Computed values

Task: estimate the GW (G0W0 from r²SCAN) result for CaTeO4 [Pbcn].
Answer: calculated band gap 5.3 eV

Q: What does hybrid DFT (HSE06) give for HgS [C2/c]?
A: The calculated band gap is 2.3 eV.
When HgS (P3121) is measured, the band gap is 2.0 eV (red form).

Q: What does DFT (r2SCAN) give for GdPtP [P-6m2]?
A: The calculated band gap is 0.0 eV.

Task: estimate the hybrid DFT (HSE06) result for Cs₂(ClO₄)₂·H₂O [P1].
Answer: calculated band gap 7.6 eV

Q: What does DFT (PBEsol) give for ZrTiNb₄N₆ [C2] (+1.6% biaxial strain in the (001) plane, other dimensions held)?
A: The calculated band gap is 0.0 eV.

Task: estimate the optB86b-vdW result for Al₂BP₃ [I4̄m2] (+1% uniaxial strain along [100]).
Answer: calculated band gap 0.8 eV

Task: estimate the DFT (LDA) result for NbWMo2 [Cmmm].
Answer: calculated band gap 0.0 eV

Task: estimate the hybrid DFT (HSE06) result for Rb₂AuGaCl₆ [Fm3̄m].
Answer: calculated band gap 0.6 eV